Calculations on C6H9BBr3P in P2_1/c with r2SCAN+rVV10 shifted to the HSE06 gap yield a refractive index at long wavelengths of 1.77, an electronic permittivity of 3.13, a refractive index at 589 nm of 1.80, a birefringence at long wavelengths of 0.027, a birefringence at 589 nm of 0.034 and a Abbe number of 31.
With r2SCAN+rVV10 shifted to the HSE06 gap, we obtain for FrH (francium hydride) in Pm-3m a refractive index at long wavelengths of 1.90, an electronic permittivity of 3.62, a refractive index at 589 nm of 1.98, a Abbe number of 14, an onset of direct absorption at 1 per μm of 3.27 eV and a theoretical onset above band gap of 0.01 eV.
Calculations on Cs5CuP2 in P63/mmc with r2SCAN+rVV10 shifted to the HSE06 gap yield a refractive index at long wavelengths of 2.56, an electronic permittivity of 6.55, a refractive index at 589 nm of 2.86, a birefringence at long wavelengths of 0.285, a birefringence at 589 nm of 0.412 and an onset of direct absorption at 1 per μm of 1.30 eV.
With r2SCAN+rVV10 shifted to the HSE06 gap, we obtain for C8H10KNO6S in P-1 a refractive index at long wavelengths of 1.69, an electronic permittivity of 2.84, a refractive index at 589 nm of 1.72, a birefringence at long wavelengths of 0.311, a birefringence at 589 nm of 0.358 and a Abbe number of 26.
Calculations on CrSbF10 in P2_1/c with r2SCAN+U+rVV10 shifted to the HSE06 gap yield a refractive index at long wavelengths of 1.62, an electronic permittivity of 2.63, a refractive index at 589 nm of 1.65, a birefringence at long wavelengths of 0.095, a birefringence at 589 nm of 0.106 and a Abbe number of 27.
Calculations on CaTiS3 (calcium titanium sulfide) in Pnma with r2SCAN shifted to the HSE06 gap yield a refractive index at long wavelengths of 3.55, an electronic permittivity of 12.6, a refractive index at 589 nm of 4.18, a birefringence at long wavelengths of 0.135, a birefringence at 589 nm of 0.338 and an onset of direct absorption at 1 per μm of 1.11 eV.
With r2SCAN shifted to the HSE06 gap+SOC, we obtain for Bi3SCl7 in P3m1 a refractive index at long wavelengths of 2.28, an electronic permittivity of 5.18, a refractive index at 589 nm of 2.45, a birefringence at long wavelengths of 0.122, a birefringence at 589 nm of 0.162 and a Abbe number of 7.9.
Calculations on Sr2AuBi in Fm-3m with r2SCAN+rVV10 shifted to the HSE06 gap yield a refractive index at long wavelengths of 4.90, an electronic permittivity of 24.0, a refractive index at 589 nm of 3.85, an onset of direct absorption at 1 per μm of 0.85 eV, a theoretical onset above band gap of 0.21 eV and an onset of direct absorption at 10 per μm of 0.98 eV.
With r2SCAN shifted to the HSE06 gap, we obtain for Bi4Ti3O12 in Cc a refractive index at long wavelengths of 2.38, an electronic permittivity of 5.68, a refractive index at 589 nm of 2.47, a birefringence at long wavelengths of 0.051, a birefringence at 589 nm of 0.061 and a Abbe number of 22. In experiments on Bi4Ti3O12 (phase not stated), the refractive index is 2.6725 (at 589 nm).
Calculations on Li6Mn5O10 in Cm with r2SCAN+U shifted to the HSE06 gap yield a refractive index at long wavelengths of 2.02, an electronic permittivity of 4.08, a refractive index at 589 nm of 2.31, a birefringence at long wavelengths of 0.460, a birefringence at 589 nm of 1.042 and an onset of direct absorption at 1 per μm of 2.31 eV.
Calculations on CoPt(NH3)4(C2O4)2·4H2O in I222 with r2SCAN+U+rVV10 shifted to the HSE06 gap yield a refractive index at long wavelengths of 1.61, an electronic permittivity of 2.59, a refractive index at 589 nm of 1.63, a birefringence at long wavelengths of 0.179, a birefringence at 589 nm of 0.193 and a Abbe number of 44.
Calculations on Ca3Sb2Te2S4 in R-3m with r2SCAN+rVV10 shifted to the HSE06 gap yield a refractive index at long wavelengths of 3.21, an electronic permittivity of 10.3, a refractive index at 589 nm of 4.00, a birefringence at long wavelengths of 0.183, a birefringence at 589 nm of 0.669 and an onset of direct absorption at 1 per μm of 1.76 eV.
With r2SCAN shifted to the HSE06 gap, we obtain for Ag2Cr3NbS8 in P2/m a refractive index at long wavelengths of 3.44, an electronic permittivity of 11.9, a refractive index at 589 nm of 3.34, a birefringence at long wavelengths of 0.479, a birefringence at 589 nm of 0.213 and an onset of direct absorption at 1 per μm of 1.07 eV.
Calculations on NaSr2YSe4 in P2/m with r2SCAN+rVV10 shifted to the HSE06 gap yield a refractive index at long wavelengths of 2.29, an electronic permittivity of 5.26, a refractive index at 589 nm of 2.44, a birefringence at long wavelengths of 0.076, a birefringence at 589 nm of 0.104 and an onset of direct absorption at 1 per μm of 3.31 eV.
With r2SCAN shifted to the HSE06 gap, we obtain for La3NpP2N8 in P-3m1 a refractive index at long wavelengths of 2.65, an electronic permittivity of 7.01, a refractive index at 589 nm of 2.89, a birefringence at long wavelengths of 0.058, a birefringence at 589 nm of 0.058 and an onset of direct absorption at 1 per μm of 2.36 eV.
With r2SCAN shifted to the HSE06 gap, we obtain for MgAlNpO6 in P-31c a refractive index at long wavelengths of 2.18, an electronic permittivity of 4.74, a refractive index at 589 nm of 2.29, a birefringence at long wavelengths of 0.190, a birefringence at 589 nm of 0.199 and an onset of direct absorption at 1 per μm of 2.82 eV.